DFT results

| Formula | Space group | Functional | Result |
|---|---|---|---|
| HfZr5N6 | C2/m | r2SCAN | magnetic moment 0.0 μB/atom |
| C9H13NO10 | P-1 | r2SCAN+SOC | valence-band spin splitting 0.00 meV; linear-in-k valence-band spin-splitting parameter 0.00 eV Å; conduction band spin-splitting energy 0.00 meV; SOC-induced spin-splitting parameter α (conduction band) 0.00 eV Å |